DFT results

crystal	space group	theory	unit cell volume [Å³]	number of formula units Z
orthorhombic tungsten molybdenum oxide (WMoO₆)	Pmm2, no. 25	GGA-PBE	115.3	1